DFT results

Formula & Symmetry & System & Theory & Remark & Result \\
\hline
Cs1 La1 S1 Te1 & R3m, no. 160 & - & r2SCAN+rVV10 & - & volume per atom 37.1 A^3/atom \\
Ca3Mg2Au4 & C2/m & - & r2SCAN & - & width of the hyperbolic region 0.00 eV; mean ε2 over 800–2500 nm (interband only, no Drude term) 35 \\
C$_{22}$H$_{14}$N$_2$ & P2$_1$/c, no. 14 & at 4 GPa & rVV10 & - & directional harmonic mean hole mass ⟨1/m$_h$*⟩⁻¹ 1.579 m_0 \\
S1 Se2 & P1, no. 1 & electron carriers & r2SCAN+SOC & - & Seebeck coefficient at 900 K and a carrier concentration of 1e+18 cm⁻³ -622 μV K⁻¹; Seebeck coefficient at 900 K and a carrier concentration of 1e+19 cm⁻³ -425 μV K⁻¹; Seebeck coefficient at 900 K and a carrier concentration of 1e+20 cm⁻³ -233 μV K⁻¹; Seebeck coefficient at 900 K and a carrier concentration of 1e+21 cm⁻³ -88 μV K⁻¹ \\
Ag2 Mg1 Si1 Te4 & I-42m, no. 121 & at T = 300 K & r2SCAN+rVV10 & - & cutoff frequency for 50% of the phonon heat transport in 100 nm grains 39 cm-1; cutoff frequency for 90% of the phonon heat transport in 100 nm grains 95 cm-1 \\
Nb7 Te6 & P-1, no. 2 & - & r2SCAN & - & compression modulus 50 GPa \\
Bi1 I1 O2 Zn1 & P2$_1$/m, no. 11 & - & r2SCAN+SOC & - & hole-band spin splitting 0.00 meV; valence-band spin-splitting coefficient α 0.00 eV Å; CB spin splitting 0.00 meV; spin-splitting parameter α of the conduction band 0.00 eV Å \\
P4/mmm MnGa(001) on Pnma LaScO3(001), fit 2 & - & - & r2SCAN+rVV10 & this method failed a lab check: work of separation & work of separation W$_{sep}$ 1.53 J/m^2 \\
magnesium telluride (MgTe) & F-43m, no. 216 & - & PBEsol, with the gap widened to HSE06's & - & ε$_∞$ (scissor-corrected to the HSE06 gap) 4.9; static dielectric constant ε$_0$ with a scissor correction to the HSE06 gap 7.1 \\
Cu1 Mg2 Zn2 & Cmc2$_1$, no. 36 & - & r2SCAN & - & second-order elastic constant C$_{44}$ 39.4 GPa; second-order elastic constant C$_{55}$ 50.7 GPa; second-order elastic constant C$_{66}$ 49.0 GPa \\
Al1 Cu1 Mg1 Te3 & Cm, no. 8 & - & N12 & - & volume per atom 28.9 A^3/atom \\
Bi1 F8 Ta1 & P2$_1$/m, no. 11 & electron carriers & r2SCAN+SOC & - & maximum power factor divided by relaxation time at 300 K 8.5 ×10¹⁰ W/(m K² s); maximum power factor divided by relaxation time at 600 K 12 ×10¹⁰ W/(m K² s); maximum power factor divided by relaxation time at 900 K 12 ×10¹⁰ W/(m K² s) \\
Gd1 O4 Rb2 Sc1 & Pnnm, no. 58 & - & r2SCAN+rVV10 & - & volume per atom 15.9 A^3/atom \\
Cu2 Gd1 O4 & C2/c, no. 15 & - & r2SCAN & - & largest on-site spin moment (sphere-integrated) 6.89 Bohr magnetons; mean spin-splitting energy over the uppermost 1 eV of the occupied bands 0.030 eV; average spin splitting in the lowest 1 eV of unoccupied states 0.066 eV \\
C1 Co3 Ta8 & P422, no. 89 & - & MACE-MPA-0 (machine-learned potential) & - & C$_{44}$ 68.91 GPa; ν (Hill average) 0.368; aggregate compressional wave velocity V$_P$ 4.698 km/s; speed of sound (shear waves, polycrystal) 2.148 km/s; Debye temperature derived from elastic moduli 292.4 K \\
Mg7 Sc1 & Fm-3m, no. 225 & Y-on-Sc substitution (Y$_{\mathrm{Sc}}$), 1 out of 8 & PBEsol & - & electronic DOS in a window of about ±0.4 eV centered on the Fermi energy 0.743 states/eV per atom \\
Ca(OH)At & C2/m & - & r2SCAN & - & formation energy -1.90 eV atom⁻¹ \\
Al2 Ba1 Te4 & Cccm, no. 66 & hole carriers & HSE06+SOC & - & Seebeck coefficient at 300 K and a carrier concentration of 1e+18 cm⁻³ 497 μV K⁻¹; Seebeck coefficient at 300 K and a carrier concentration of 1e+19 cm⁻³ 307 μV K⁻¹; Seebeck coefficient at 300 K and a carrier concentration of 1e+20 cm⁻³ 148 μV K⁻¹; Seebeck coefficient at 300 K and a carrier concentration of 1e+21 cm⁻³ 45 μV K⁻¹ \\
Rb2 Se3 & Cmc2$_1$, no. 36 & - & r2SCAN and r2SCAN+rVV10 & - & static dielectric constant ε$_0$ 7.6 \\
Mo2 Te6 Ti1 & C2/m, no. 12 & - & HSE06 & - & computed bandgap 0.00 eV \\
Bi1 Cu5 Pd6 & Cmmm, no. 65 & - & r2SCAN & - & (ρλ)_max (worst transport axis) 20.7 ×10⁻¹⁶ Ω m² \\
Ba3 Ca1 Sn2 & Ibam, no. 72 & at T = 600 K & r2SCAN & - & κ$_{lat}$ (a axis) 0.44 W m⁻¹ K⁻¹; κ$_{lat}$ (b axis) 0.50 W m⁻¹ K⁻¹; lattice thermal conductivity along the c axis 0.59 W m⁻¹ K⁻¹ \\
F3 I1 Sn2 & Cmcm, no. 63 & electron carriers & r2SCAN+SOC & - & peak τ-scaled power factor σS²/τ at 300 K under the constraint abs(S) ≥ 100 μV K⁻¹ 17 ×10¹⁰ W/(m K² s) \\
β-HgS & F-43m & +2% biaxial strain in the (001) plane & Stillinger-Weber (force field) & - & lowest optical-branch frequency at the BZ center (negative for an imaginary mode) 342.2 cm-1 \\
manganese titanate-II & - & - & r2SCAN+U and HSE06 & - & frequency ω of the strongest infrared-active mode 337 cm-1; integrated molar absorption coefficient of the strongest IR band 2249 km/mol; total infrared absorption intensity 7162 km/mol; highest polar LO phonon frequency 788 cm-1 \\
Mn1 Rh2 Si1 & Fm-3m, no. 225 & - & r2SCAN & - & free-carrier plasma frequency 4.71 eV; square root of the mean-square Fermi velocity 6.54 ×10⁵ m/s; ρ$_0$ × λ 15.7 ×10⁻¹⁶ Ω m²; spin polarization of the current 98 % \\
B6 Ta5 & Cmmm, no. 65 & dilute-limit Si incorporation & r2SCAN & it replaces B & E$_{sol}$ at the solubility limit 1.54 eV; volume change of the host lattice 7.7 Å³ per solute atom \\
Al1 Ir1 Rh1 Ta1 & Pmmm, no. 47 & - & HSEsol & - & computed bandgap 0.00 eV \\
Ir1 Ru7 & I4/mmm, no. 139 & - & vdW-DF & - & computed bandgap 0.00 eV \\
LuY3S4 & C2/m & - & r2SCAN & - & density of states at the Fermi level 0.44 per eV per atom \\
La2OS2 & Cmc21 & at 300 K & r2SCAN & - & median speed of the phonons responsible for heat conduction along the hardest heat-flow direction 1.9 km/s; median relaxation time of heat-carrying phonons along the lowest-κ direction 10 ps \\
Ga3 Hf1 Zr5 & P6$_3$/mcm, no. 193 & - & r2SCAN & - & per-atom electron population of the occupied Hf(5d) states 3.0; occupied Hf 5d band centre relative to E$_F$ -1.46 eV; per-atom electron population of the occupied Zr(4d) states 3.1; occupied Zr 4d band centre relative to E$_F$ -1.47 eV; per-atom electron population of the occupied Ga(4s) states 1.1; occupied Ga 4s band centre relative to E$_F$ -6.61 eV \\